* MgGa2N2 (magnesium gallium nitride) (space group R-3m), anion: N: DFT-r2SCAN ΔE_rxn for hydrolytic decomposition yielding NH3 -2.74 eV per H₂O